DFT results

Compound & Symmetry & Method & Result \\
\hline
BaNdFe2O5 & No. 51 & r²SCAN+U & Ba-site Vzz 5.94 ×10²¹ V/m²; (Vxx − Vyy)/Vzz at the Ba site 0.12; magnitude of CQ(Ba) 33.9 MHz; highest-frequency Ba NQR line 17.0 MHz \\
URhGa5 & No. 123 & DFT (r2SCAN) & Rh-site Vzz -3.39 ×10²¹ V/m²; (Vxx − Vyy)/Vzz at the Rh site 0.00 \\
LaCo2Zn2 & C2/m & DFT (r2SCAN) & La-site Vzz -8.54 ×10²¹ V/m²; (Vxx − Vyy)/Vzz at the La site 0.90; magnitude of CQ(La) 42.6 MHz; highest-frequency La NQR line 8.33 MHz; Co-site Vzz -4.94 ×10²¹ V/m²; (Vxx − Vyy)/Vzz at the Co site 0.36 \\
Ag5Sb & No. 38 & DFT (r2SCAN) & Sb-site Vzz 8.56 ×10²¹ V/m²; (Vxx − Vyy)/Vzz at the Sb site 0.89; magnitude of CQ(Sb) 112 MHz; highest-frequency Sb NQR line 30.2 MHz \\